Calculated properties

Zr2AgGa3 in Cm | r2SCAN | average interband ε₂ between 800 and 2500 nm 33
Ca3Zn2Si2 in C2/m | r2SCAN | average interband ε₂ between 800 and 2500 nm 14
Y6GaAl5 intermetallic in Cmmm | r2SCAN | average interband ε₂ between 800 and 2500 nm 20
Y3NiIn3Si2 (yttrium nickel indium silicide) in P-62m | r2SCAN | average interband ε₂ between 800 and 2500 nm 19
SrAlSi (strontium aluminum silicide) in P63/mmc | r2SCAN | average interband ε₂ between 800 and 2500 nm 8.2
ScZr2B6 in P6/mmm | r2SCAN | average interband ε₂ between 800 and 2500 nm 8.3
Y3AlN (yttrium aluminum nitride) in Pm-3m | r2SCAN | average interband ε₂ between 800 and 2500 nm 4.5
Mo2IrB2 (molybdenum iridium boride) in Pnnm | r2SCAN | average interband ε₂ between 800 and 2500 nm 67